Computed values

When a nitrogen atom occupying a selenium lattice site (N(Se)) in SrCa2Se3 (P-3m1) (2d position, fractional coordinates 1/3, 2/3, 0.82) is calculated with r2SCAN+rVV10 with HSE06 band edges, the no. of unpaired electrons for defect charge +2 is 1, the no. of unpaired electrons for defect charge 0 is 1 and the no. of unpaired electrons for defect charge -1 is 0.00.
We ran r2SCAN+rVV10 with HSE06 band edges on a lithium atom occupying a magnesium lattice site (Li(Mg)) in MgAl2Se4 (R-3m) (remark: further charges may be stable) and found that its no. of unpaired electrons for defect charge 0 is 1 and its no. of unpaired electrons for defect charge -1 is 0.00.
When C on O's site in K-phase YSiO2N (C2/c) (site 8f at 0.16 0.48 0.7) is calculated with r2SCAN with HSE06 band edges (remark: By its imaginary polar vibration the perfect crystal would distort at 0 K, and these numbers are for the undistorted form), the no. of unpaired electrons for defect charge -2 is 0.00.
We ran r2SCAN with HSE06 band edges on nickel in an interstitial position (Ni(i)) in Pb2ZrTiO6 (R3m) (remark: further charges may be stable) and found that its no. of unpaired electrons for defect charge +4 is 0.00, its no. of unpaired electrons for defect charge +3 is 1, its no. of unpaired electrons for defect charge +2 is 0.00, its no. of unpaired electrons for defect charge +1 is 1 and its no. of unpaired electrons for defect charge 0 is 0.00.